Simulation summary

ordered Hf₀.₅Zr₀.₅O₂ [I-4m2, #119] was studied in DFT-PBEsol, where its conventional cell volume equals 167.5 Å³ and its number of atoms in the cell equals 12. Cu₂HgSiSSe₃ [Cm, #8] was studied in PBEsol+U, where its conventional cell volume equals 340.1 Å³ and its number of atoms in the cell equals 16. CaLaNi₄Ge₂ [P-6m2, #187] was studied in DFT-PBEsol, where its conventional cell volume equals 138.6 Å³ and its number of formula units Z equals 1. TiTaW₂ [Cmm2, #35] was studied in rev-vdW-DF2, where its conventional cell volume equals 132.0 Å³ and its number of formula units Z equals 2. Within vdW-DF3-opt2, GdAg₂ [I4/mmm, #139] is found to have a conventional cell volume of 129.4 Å³ and a number of atoms in the cell of 6. In2GaAlN4 [Pm] was studied in PET-OMat-S (machine-learned potential), where its conventional cell volume equals 107.5 Å³ and its number of formula units Z equals 1. Within SevenNet-l3i5+D3(BJ) (machine-learned potential), TiO₂ (titania) [P3₁21, #152] is found to have a conventional cell volume (9 atoms) of 152.8 Å³ and a volume per atom of 16.98 Å³. TiSi₂O₆ [C222, #21] was studied in PET-OMAD-S (machine-learned potential), where its conventional cell volume (Z = 2) equals 282.9 Å³ and its volume per atom equals 15.71 Å³. ordered In₁.₅Ga₀.₅O₃ [Cmc2₁, #36] was studied in DFT-r2SCAN, where its conventional cell volume equals 484.8 Å³ and its number of atoms in the cell equals 40. Within DFT-r2SCAN, NbZnAlSi [Imm2] is found to have a conventional cell volume of 119.4 Å³, a number of formula units Z of 2 and a volume per atom of 14.92 Å³. PdPbS [Pca2₁, #29] was studied in PET-OMat-S (machine-learned potential), where its conventional cell volume equals 255.3 Å³ and its number of formula units Z equals 4. Sb₈Te₃ [R-3m, #166] was studied in r2SCAN+rVV10, where its conventional cell volume (hexagonal axes, Z = 3) equals 1046 Å³. Ga₃Al₂P₂As₃ [R3m, #160] was studied in DFT-PBE, where its conventional cell volume (hexagonal axes) equals 675.6 Å³ and its number of formula units Z equals 3. BaLaNaS₃ [Cmcm, #63] was studied in DFT-r2SCAN, where its conventional cell volume (Z = 4) equals 659.3 Å³. TaCoB₂ [Pnma, #62] was studied in DFT-r2SCAN, where its conventional cell volume equals 150.2 Å³, its number of atoms in the cell equals 16 and its volume per atom equals 9.390 Å³. PbGe₂SeTe₂ [P3m1, #156] was studied in r2SCAN+rVV10, where its conventional cell volume (6 atoms) equals 167.7 Å³. Within PET-MAD-S 1.6 (machine-learned potential), KAuS [Pnma] is found to have a conventional cell volume (12 atoms) of 375.5 Å³. GeBiSbTe₄ [C2/m, #12] was studied in rev-vdW-DF2, where its conventional cell volume (28 atoms) equals 890.5 Å³. Pb2TiO3F2 [P4/nmm] was studied in SevenNet-l3i5 (machine-learned potential), where its conventional cell volume (Z = 2) equals 238.4 Å³. Within DFT-r2SCAN, NpCm₂O₆ [P-3m1, #164] is found to have a conventional cell volume (9 atoms) of 122.2 Å³. Within DFT-PBEsol, beta-WB [Cmcm] is found to have a conventional cell volume (8 atoms) of 82.10 Å³. Pb₂ScTaO₆ (lead scandium tantalate) [Amm2, #38] was studied in DFT-PBEsol, where its conventional cell volume (20 atoms) equals 272.0 Å³. Sn₄PbSi₃ [Amm2, #38] was studied in DFT-r2SCAN, where its conventional cell volume equals 473.1 Å³ and its number of formula units Z equals 2. K2TlSb [Fm-3m] was studied in DFT-HSE06, where its conventional cell volume (16 atoms) equals 573.0 Å³.